Computed values

1. amorphous P12Se88: r²SCAN+rVV10 (remark: a learned potential made the glass; its conductivities tend to be high) Cahill-Pohl lower limit to the thermal conductivity at room temperature 0.24 W m-1 K-1, Cahill-Pohl minimum thermal conductivity at high temperature 0.24 W m-1 K-1, P-wave velocity V_P 2.07 km/s, v_T 1.09 km/s